| Formula | Symmetry | Theory | Average Bader volume of Sr [Å^3] | Average Bader volume of Pd [Å^3] | Average Bader volume of Pt [Å^3] |
|---|---|---|---|---|---|
| Sr8Pd2Pt | C2/m | r²SCAN | 33.3 | 59.0 | 61.0 |